First-principles data

According to r2SCAN+rVV10, RbTlCu2Br4 (space group I222) has a conventional cell volume (Z = 2) of 482.6 Å³. At the PET-MAD-S 1.6 (machine-learned potential) level, Hf2Zr2GaSi (space group C2) shows a unit cell volume (12 atoms) of 234.9 Å³ and a volume per atom of 19.58 Å³. At the DFT-PBEsol level, cubic thallium manganese bromide TlMnBr3 (space group Pm-3m) shows a cell volume V of 139.3 Å³, a number of formula units Z of 1 and a volume per atom of 27.86 Å³. At the DFT-r2SCAN level, trigonal Lu-Os-Pd compound LuOsPd (space group P3) shows a cell volume of 492.2 Å³ and a number of formula units Z of 9.